Simulation summary

| Crystal | Space group | System | Theory | Remark | Result |
|---|---|---|---|---|---|
| monoclinic ordered CdSnSb₀.₅P₁.₅ | C2 | - | r2SCAN+rVV10 | - | lattice thermal conductivity in its best direction at 300 K by the Boltzmann equation in r2SCAN 9.25 W/(m K) |
| DyIr2Si2 | I4/mmm | - | phonons alone in r2SCAN, at 300 K | - | mean free path of electrons at 300 K in r2SCAN 10.1 nm |
| orthorhombic PbInClI₂ | Cmcm | two-dimensional crystal, 1 ML | DFT (LDA) | - | hole mass (harmonic mean over directions) 0.633 m_e |
| monoclinic InAu₄Ba | C2/m | - | DFT-r2SCAN | - | field gradient Vzz (Ba) -4.68 ×10²¹ V/m²; field gradient's asymmetry (Ba) 0.48; quadrupole coupling size (Ba) 26.7 MHz; highest NQR line (Ba) 13.8 MHz; field gradient Vzz (In) -5.32 ×10²¹ V/m²; field gradient's asymmetry (In) 0.66 |
| Ta5W4Al | P4/mmm | - | DFT-r2SCAN | metallic, and in good metals electrons carry most of the heat | bulk over shear modulus 2.77; longitudinal sound speed 4.57 km/s; transverse sound speed 2.26 km/s; mean sound speed 2.53 km/s; Debye temperature 295 K; minimum lattice thermal conductivity 0.77 W/(m K) |
| trigonal Ta₂CdRa₃O₉ | P-3m1 | - | DFT-r2SCAN | - | computed least direct gap 4.22 eV; computed band gap with spin-orbit coupling 3.99 eV |
| tetragonal ZnPr₂BaO₅ | I4/mcm | - | DFT-r2SCAN | - | rms displacement along one axis at 298 K (Ba) 0.087 Å; rms displacement along one axis at 298 K (Pr) 0.066 Å; rms displacement along one axis at 298 K (Zn) 0.072 Å; rms displacement along one axis at 298 K (O) 0.094 Å |
| Zr6RuTe2 | P-62m | - | PBEsol+SOC | - | resistivity at 300 K (a) 130 μΩ cm; resistivity at 300 K (c) 26 μΩ cm |